DFT results

formula; space group; case; functional; remark; result; lab value
Er3Ni6Si2; Im-3m, #229; -; r²SCAN; -; "density 9.34 g/cm³; energy relative to the most stable decomposition products -15 meV per atom; DOS at E_F 0.25 per eV per atom"; -
ScIr3B2; P6/mmm, #191; -; r²SCAN; -; "Fermi-level DOS projected onto Sc 3d orbitals (per eV per Sc atom) 0.33; Fermi-level DOS projected onto Ir 5d orbitals (per eV per Ir atom) 0.12; Fermi-level DOS projected onto B 2p orbitals (per eV per B atom) 0.043"; -
RbSr2NbO5; Immm, #71; -; r²SCAN; -; "⟨V_Bader⟩(Rb) 24.5 Å3; ⟨V_Bader⟩(Sr) 17.2 Å3; ⟨V_Bader⟩(Nb) 8.9 Å3; ⟨V_Bader⟩(O) 15.4 Å3"; -
La21Mn8C12Sb7; Fm-3m; (111) surface, ending in 3 Mn over 3 C; r²SCAN; -; work function φ 3.24 eV; -
ordered GeSe0.75S0.25; P-1, #2; Ti substituting for Ge, Wyckoff site 2i, x = 0.24, y = 0.62, z = 0.62; r²SCAN+rVV10 with HSE06 band edges; -; "trap level E_t − E_v (+/0) 0.63 eV; trap depth E_c − E_t (+/0) 0.82 eV; trap level E_t − E_v (0/−) 1.20 eV; trap depth E_c − E_t (0/−) 0.25 eV"; -
cubic CdS(110) on top of Ge(110), coincidence cell 3; -; -; r²SCAN+rVV10 with HSE06 band edges; this method missed its lab check; "valence band offset ΔE_v (positive if lower in Ge) -2.14 eV; conduction band offset ΔE_c (positive if lower in Ge) -0.70 eV"; the interface of Ge with CdS: valence band offset 1.75 eV (Ge's edge is the higher), conduction band offset 0 eV (in size, amorphous Ge on cleaved CdS, photoemission)
C6H2Br2N2O; P2_12_12_1, #19; -; r²SCAN+rVV10 shifted to the HSE06 gap; -; "n (E ∥ a, λ = 589 nm) 1.86; refractive index along the b axis at 589 nm 2.06; index of refraction along c at a wavelength of 589 nm 2.37"; -
Ca4LaO(BO3)3; Cm; Ca on La's site; r²SCAN with HSE06 band edges; further charges may be stable; "zero-phonon energy for electron capture at a centre of charge 0 4.71 eV; Franck–Condon shift for electron capture at charge 0 1.29 eV; mean phonon energy ħω for electron capture at q = 0 78 meV; S (Huang–Rhys, lower bound) for e⁻ capture at q = 0 16.7; classical activation energy for non-radiative electron capture by a centre of charge 0 2.25 eV; PL band maximum ħω_max for radiative capture of a CBM electron in charge state 0 3.41 eV"; -